First-principles data

Within DFT (r2SCAN), LiVS2 (space group P-3m1) is found to have a nearest-neighbour bond length d(V–S) of 2.44 Å and a nearest-neighbour bond length d(Li–S) of 2.58 Å.

Within DFT (r2SCAN), alpha-ThNi2P2 is found to have an optical dielectric constant (real part, 633 nm) of 3.7 and an imaginary permittivity ε″ at 633 nm of 13.

Within DFT (r2SCAN), VMoRh3 (space group C2/c) is found to have a formation energy of -0.27 eV/atom.

HfMn6Sn6 (space group P6/mmm) was studied in r2SCAN+DMFT at 600 K with a fixed double counting, where its percentage of magnetic-ion-derived states at the poorer edge of the DMFT gap Eg, reported as 0 if Eg is zero or set by a wide band equals 0.00 % and its mean long-time local moment on manganese in dynamical mean-field theory equals 2.80 μ_B.

Within DFT (r2SCAN), CoRh2Pt3 (space group P2_1/m) is found to have an absolute local spin moment on Co including SOC of 2.30 μ_B, an absolute local spin moment on Rh including SOC of 0.77 μ_B, an absolute local spin moment on Pt including SOC of 0.30 μ_B and a total spin mag. moment incl. SO coupling of 4.53 μB per formula unit.

Sr2In2Al (space group C2/m) was studied in DFT (r2SCAN), where its formation energy equals -0.49 eV/atom.

Within DFT (r2SCAN), LaMg8Zn4 (space group I4/mmm) is found to have a formation energy of -0.17 eV/atom.

Within r2SCAN+SOC, alpha-FeSi2 is found to have an average DOS within approximately ±0.2 eV of the Fermi level of 0.390 states/eV per atom.

NbAu2 (space group P6/mmm) (at a temperature of 600 K) was studied in DFT (r2SCAN) (remark: These force constants put the top of the spectrum at 198 cm⁻¹, where frozen waves give 189, so the fit is doubtful; metallic, and in good metals electrons carry most of the heat; by PBEsol + spin-orbit coupling, their part is 53 W/(m K) at 300 K; the lattice part leaves out scattering by electrons, so may be too high), where its lattice thermal conductivity along the a axis equals 2.6 W/m-K, its lattice contribution to the b-axis thermal conductivity equals 2.6 W/m-K and its κL along c equals 10 W/m-K.

Within DFT (PBEsol), Si substituting for Al (Si_Al) in RhGa4Al (space group I4/mcm) (1/4 substitution) (remark: doubtful) is found to have an average DOS within approximately ±0.4 eV of the Fermi level of 0.353 states/eV per atom.

Si(NH3)2F4 (space group P2_1/c) was studied in r2SCAN+rVV10, where its hole mass along an axis tilted 3° from [101] equals 1.7 m_e, its effective mass of holes in the b direction equals 7.5 m_e and its hole mass along an axis tilted 16° from [10−1] equals 12 m_e.

An interstitial C atom (C_i) in ZrO2 glass (arithmetic mean over sites) was studied in hybrid DFT (HSE06) (remark: this method missed its lab check; a learned potential made the glass), where its E_vert(-1→-2) referenced to the valence band maximum equals 4.70 eV, its -1 → -2 charge transition level below the conduction band bottom, atoms fixed in the relaxed structure of charge state -1 equals 0.51 eV, its E_vert(-2→-1) referenced to the valence band maximum equals 2.40 eV, its -2 → -1 charge transition level below the conduction band bottom, atoms fixed in the relaxed structure of charge state -2 equals 2.81 eV, its E_vert(-3→-2) referenced to the valence band maximum equals 2.09 eV and its -3 → -2 charge transition level below the conduction band bottom, atoms fixed in the relaxed structure of charge state -3 equals 3.12 eV.

Within DFT (r2SCAN), KNaLaInPb4 (space group P4/mmm) is found to have a calculated bandgap energy of 0.00 eV.

Within DFT (r2SCAN), Ca3H3Cl (space group P4/nmm) is found to have a volumetric mass density of 1.97 g/cm³ and a cohesion energy of 3.10 eV/atom.

BiFe2O5 (space group Pbam) was studied in r2SCAN+U, where its total magnetic moment per atom equals 0.00 μ_B/atom.

TaS2(0001) (P6_3/mmc) deposited on SrSe(100) (Fm-3m) was studied in r2SCAN+rVV10 (remark: this method failed a lab check: work of separation), where its work of separation per unit area equals 0.444 J/m^2.

Within DFT (r2SCAN), YScAuIn (space group F-43m) is found to have an Im ε_inter at ħω = 0.5 eV of 52, an Im ε_inter at ħω = 0.75 eV of 17, an Im ε_inter at ħω = 1 eV of 16, an Im ε_inter at ħω = 1.25 eV of 16, an Im ε_inter at ħω = 1.5 eV of 16 and an Im ε_inter at ħω = 2 eV of 12.

Sc9Se2 (space group Cmc21) was studied in DFT (r2SCAN), where its formation energy equals -0.62 eV/atom.

Within r2SCAN+rVV10, CsPaTe2Cl (space group P2_1/m) is found to have an absolute value of eQV_zz/h at the chlorine nucleus of 5.12 MHz and a position of the highest-frequency peak in the chlorine NQR spectrum of 2.69 MHz.

Ca4Ag3Au (space group P4/mmm) was studied in DFT (r2SCAN), where its density of states at the Fermi level with spin-orbit coupling equals 0.75 per eV per atom.

Nb2TeSe8 (space group I422) was studied in r2SCAN+rVV10, where its C11 equals 41.8 GPa, its C12 equals 24.2 GPa, its C13 equals 5.0 GPa, its C33 equals 115 GPa, its C44 equals 0.9 GPa and its C66 equals 19.8 GPa.

CsRbKAuPb3Sn (space group Pc) was studied in r2SCAN+rVV10, where its formation energy equals -0.36 eV/atom.

An interstitial H atom (H_i) in CuAu-ordered CuAlS2 was studied in DD-RSH-CAM, where its (+1/-1) defect level above the top of the valence band equals 1.66 eV and its (+1/-1) defect level below the bottom of the conduction band equals 1.84 eV.

Within hybrid DFT (HSE06), La2CoSnO6 (space group P2_1/c) is found to have a magnitude of the largest Co magnetic moment within atomic spheres of 2.64 μ_B.